Computed values

Hf2ZrS4Se2 in #164, neutral Se vacancy (V_Se), 36-atom cell, from the pure elements
functional: PET-OMat-S+D3(BJ) (machine-learned potential)
defect formation enthalpy ΔHf: 3.3 eV

YLuSc2O6 in R3, neutral Sc-on-Lu antisite, 40-atom cell, from the pure elements
functional: PBEsol
defect formation enthalpy ΔHf: 0.1 eV

ordered Cs0.5K0.5InI2 in #10, neutral K antisite on the In site (K_In) (site 2 of 2), 32-atom cell, from the pure elements
functional: r²SCAN
defect formation enthalpy ΔHf: -2.5 eV

La5RhSn4 in #63, neutral Sn vacancy (V_Sn), Sn-rich
functional: r²SCAN
defect formation enthalpy ΔHf: 2.2 eV

LiZn(CO3)(OH) in #31, neutral O vacancy (V_O), site 2a at 0 0.53 0.94, O-rich
functional: r²SCAN
defect formation enthalpy ΔHf: 3.8 eV

Ti2CoAl2 in #107, neutral Al vacancy (V_Al) (12-fold site), 25-atom cell, from the pure elements
functional: LDA
remark: doubtful: it includes the strain energy of another functional's geometry
defect formation enthalpy ΔHf: 3.1 eV

L12 Fe3Pt, neutral Fe vacancy (V_Fe), Fe-rich
functional: r²SCAN
defect formation enthalpy ΔHf: 1.3 eV

Rh2AgZn3 in #123, neutral Ag antisite on the Zn site (Ag_Zn) (next to 4 Ag, 4 Rh and 6 Zn), 24-atom cell, from the pure elements
functional: r²SCAN
defect formation enthalpy ΔHf: 1.2 eV

ordered LaNi2In0.5Ga1.5 in #115, neutral La antisite on the Ga site (La_Ga) (4-fold site), 30-atom cell, from the pure elements
functional: HSE06
remark: doubtful: it includes the strain energy of another functional's geometry
defect formation enthalpy ΔHf: 1.2 eV

W2MoVSe8 in #25, neutral W vacancy (Vac_W) (site 2 of 2), 24-atom cell, from the pure elements
functional: rev-vdW-DF2
defect formation enthalpy ΔHf: 4.5 eV

Ba2Mg3AgGe4 in P-4m2, neutral Ge vacancy, site 1c at 0.5 0.5 0.5, Ge-rich
functional: r²SCAN
defect formation enthalpy ΔHf: 0.5 eV

CuS2 in #166, neutral S antisite on the Cu site (S_Cu), 24-atom cell, Cu-rich
functional: r²SCAN
defect formation enthalpy ΔHf: 3.1 eV

BaHfS3 in #63, neutral Hf self-interstitial (Hf_i), 30-atom cell, from the pure elements
functional: TM
remark: doubtful: it includes the strain energy of another functional's geometry
defect formation enthalpy ΔHf: -0.4 eV

Zr3Ge in #1, neutral Zr self-interstitial (Zr_i), 32-atom cell, Zr-rich
functional: AM05
remark: doubtful: it includes the strain energy of another functional's geometry
defect formation enthalpy ΔHf: 2.8 eV

Cu2BeGeTe4 in I-4, neutral Cu vacancy, Cu-rich
functional: r²SCAN
defect formation enthalpy ΔHf: 0.2 eV

Mg3RhAg2 in #164, neutral Rh vacancy (V_Rh), 48-atom cell, from the pure elements
functional: MACE-MPA-0 (machine-learned potential)
defect formation enthalpy ΔHf: 1.2 eV

Sn4Si4C5Ge3 in #1, neutral Si vacancy (V_Si) (site 1 of 4), 32-atom cell, from the pure elements
functional: LDA
remark: doubtful: it includes the strain energy of another functional's geometry
defect formation enthalpy ΔHf: -0.5 eV

ZrPtSe4 in C2/m, neutral Pt interstitial, 36-atom cell, from the pure elements
functional: r2SCAN-L
remark: doubtful: it includes the strain energy of another functional's geometry
defect formation enthalpy ΔHf: 0.9 eV

SrCa2Pt8Pd in #12, neutral Pt vacancy (V_Pt) (7-fold site), 36-atom cell, from the pure elements
functional: optB88-vdW
remark: doubtful: it includes the strain energy of another functional's geometry
defect formation enthalpy ΔHf: 1.8 eV

Ga6NP2As3 in C2, neutral Ga-on-As antisite (site 1 of 3), 36-atom cell, from the pure elements
functional: HSE06
remark: doubtful: it includes the strain energy of another functional's geometry
defect formation enthalpy ΔHf: 2.6 eV

ordered Hg0.5Zn0.5Se in #115, neutral Hg antisite on the Se site (Hg_Se), 32-atom cell, from the pure elements
functional: LDA
remark: doubtful: it includes the strain energy of another functional's geometry
defect formation enthalpy ΔHf: 2.8 eV

In2Ga2S3Se3 in C2, neutral Se vacancy (site 1 of 2), 30-atom cell, from the pure elements
functional: r²SCAN
defect formation enthalpy ΔHf: 2.5 eV

SrRu2GeP in I4mm, neutral O interstitial, 25-atom cell, from the pure elements
functional: r2SCAN+rVV10
defect formation enthalpy ΔHf: -2.9 eV

GaSb in #136, neutral Ga antisite on the Sb site (Ga_Sb), 32-atom cell, Ga-rich
functional: PET-OMAD-S (machine-learned potential)
defect formation enthalpy ΔHf: 0.9 eV

Ga5N2As3 in C2, neutral Ga interstitial, 30-atom cell, from the pure elements
functional: r2SCAN+D3(BJ)
remark: doubtful: it includes the strain energy of another functional's geometry
defect formation enthalpy ΔHf: 3.3 eV

La3SO3 in #148, neutral Cu interstitial (Cu_i), 28-atom cell, from the pure elements
functional: HSE06
remark: doubtful: the run may have ended in a false, metastable or unconverged electronic or spin state
defect formation enthalpy ΔHf: 1.1 eV

Y2VIr3 in #166, neutral Y vacancy (Vac_Y), 24-atom cell, from the pure elements
functional: SevenNet-0 (machine-learned potential)
defect formation enthalpy ΔHf: 2.4 eV

Nb6NiCu in #139, neutral Nb vacancy (V_Nb) (next to 2 Cu, 10 Nb and 2 Ni), 32-atom cell, from the pure elements
functional: HSE06
remark: doubtful: it includes the strain energy of another functional's geometry
defect formation enthalpy ΔHf: 2.7 eV

Hf3B2Bi in #194, neutral Hf vacancy (V_Hf) (6-fold site), 36-atom cell, from the pure elements
functional: HSE06
remark: doubtful: it includes the strain energy of another functional's geometry
defect formation enthalpy ΔHf: 9.0 eV

CaRh3Ga2 in #191, neutral Ga vacancy (V_Ga), 36-atom cell, from the pure elements
functional: HSE06
remark: doubtful: it includes the strain energy of another functional's geometry
defect formation enthalpy ΔHf: 3.4 eV

MoCr4Ir in F-43m, neutral Mo-on-Ir antisite, 24-atom cell, from the pure elements
functional: SCAN
remark: doubtful: it includes the strain energy of another functional's geometry
defect formation enthalpy ΔHf: 1.0 eV

AlGe2Se in #164, neutral Se vacancy (V_Se), Se-rich
functional: r2SCAN+rVV10
defect formation enthalpy ΔHf: 4.2 eV